Computed values

| formula | symmetry | system | method | remark | result |
|---|---|---|---|---|---|
| triclinic gadolinium disilicate(01-1) | P-1 | terminated by O over O and GdO, from the bulk band edges | r²SCAN | - | surface ionization potential 6.6 eV |
| monoclinic InYLi2S4 | P2/m | - | r²SCAN | - | mean Bader effective charge QB of Li 0.91 e; mean Bader effective charge QB of Y 2.03 e; mean Bader effective charge QB of In 1.45 e; mean Bader effective charge QB of S -1.33 e |
| tetragonal In3AuBa | I4mm | - | r2SCAN+SOC | - | DOS within ~0.4 eV of EF 0.398 states/eV per atom |
| monoclinic BeCsAs | C2/m | - | TASK | doubtful | hole effective mass mh* harmonically averaged over directions 0.422 m_0 |
| Cr2AsTe6 | P-31m | on the lattice of Cr2SbTe6 | HSE06 | - | maximum local spin moment 3.141 μB |
| AsS | Pbcn | - | r2SCAN+rVV10 | - | valence-band density-of-states effective mass 1.4 m_0; effective valence band density of states (300 K) 4.1e+19 cm^-3; splitting of the top two valence bands 0.00 eV |
| P63/mmc Nd(0001) on R-3m B13C2(0001) | - | - | r2SCAN+rVV10 | - | work of separation 4.22 J m⁻²; shortest interatomic distance across the interface 2.50 Å; Φ(Nd) − Φ(B13C2) -1.80 eV |
| trigonal Ga2Al2N3As | P3m1 | - | GGA-PBEsol | - | ΔHf -0.5 eV/atom |
| film of YNiSb(110) (F-43m) on LaGaO3(001) (Pnma) | - | - | r2SCAN+rVV10 | - | work of separation 1.72 J m⁻²; shortest interatomic distance across the interface 2.12 Å; interface dipole barrier 0.04 eV |
| trigonal Ti2N2Se | P-3m1 | - | GGA-PBEsol | - | mean atomic volume 13 Å³/atom |
| MgTaRh2 | I4/mmm | - | GGA-PBEsol | - | frequency of the lowest Γ-point optical mode (negative values denote imaginary frequencies) 131.8 cm⁻¹; phonon-limited in-plane resistivity ρab at 300 K 53.29 μΩ-cm; c-axis ρe-ph at 300 K 7.941 μΩ-cm; electron-phonon mass enhancement parameter λ 0.266; mean free path le of conduction electrons at 300 K 10.36 nm |
| CrMnB4 | Immm | - | r²SCAN | - | electron occupation of the 3d subshell per chromium atom 5.0; DOS-weighted average of E − EF over occupied Cr 3d states -2.73 eV; electron occupation of the 3d subshell per manganese atom 5.6; DOS-weighted average of E − EF over occupied Mn 3d states -3.18 eV; electron occupation of the 2p subshell per boron atom 2.6; DOS-weighted average of E − EF over occupied B 2p states -5.81 eV |
| interface between Ni(111) and ilmenite-structured MgTiO3(0001) | - | - | r2SCAN+rVV10 with HSE06 band edges | - | electron Schottky barrier 2.11 eV |
| Pd3Bi2Sb2 | C2/m | - | r²SCAN | - | ωp 4.93 eV; Fermi velocity vF (rms) 7.02 ×10⁵ m/s; ρ·λ 15.2 ×10⁻¹⁶ Ω m²; lowest plasma frequency ωp 4.56 eV; maximum plasma frequency 5.19 eV; ρ0λ along the best axis 13.4 ×10⁻¹⁶ Ω m² |
| rhombohedral BiPd8Ca3 | R3m | - | r²SCAN | - | volume-normalized absorption cross section of a small nanosphere in water (400–700 nm) 18 μm²/μm³; volume-normalized absorption cross section of a small nanosphere in water (700–1350 nm) 5.3 μm²/μm³ |
| monoclinic TlLiKCl3 | P2_1/m | - | r2SCAN+rVV10 | - | formation energy relative to the convex hull 47 meV atom⁻¹; atomisation energy per atom 3.30 eV/atom; crystal density 3.39 g/cm³; formation energy with SOC -1.800 eV/atom |